First-principles data

Calculations on Y2ZrAg3 (P-3m1, no. 164) with DFT (r2SCAN) yield an out-of-plane (c-axis) ρλ product of 14.53 10⁻¹⁶ Ω m².

With DFT (PBEsol), we obtain for MgZr2C (R-3m, no. 166) (constrained to the MgTi2C lattice) an out-of-plane (c-axis) ρλ product of 32.62 10⁻¹⁶ Ω m².

Calculations on Ni2GeSb (P-6m2) with DFT (r2SCAN) yield an out-of-plane (c-axis) ρλ product of 10.98 10⁻¹⁶ Ω m².

With DFT (r2SCAN), we obtain for LuY4 (I4/m, no. 87) (constrained to the LaY4 lattice) an out-of-plane (c-axis) ρλ product of 10.96 10⁻¹⁶ Ω m².

With DFT (r2SCAN), we obtain for Cd3ZnIn2 (P4/mmm) an out-of-plane (c-axis) ρλ product of 9.643 10⁻¹⁶ Ω m².

Calculations on Nb2PtAu (P4/mmm, no. 123) with DFT (PBEsol) yield an out-of-plane (c-axis) ρλ product of 11.90 10⁻¹⁶ Ω m², a VRH Poisson's ratio of 0.315, an aggregate compressional wave velocity V_P of 4.931 km/s, a transverse elastic wave velocity in the polycrystal of 2.565 km/s and an elastic Debye temperature θ_D of 336.7 K.

Calculations on CuAl4 (R-3m) (on the lattice of AgAl4) with DFT (PBEsol) yield an out-of-plane (c-axis) ρλ product of 8.607 10⁻¹⁶ Ω m².

With r2SCAN+rVV10, we obtain for Y2PtNi (P4/mmm, no. 123) an out-of-plane (c-axis) ρλ product of 9.374 10⁻¹⁶ Ω m².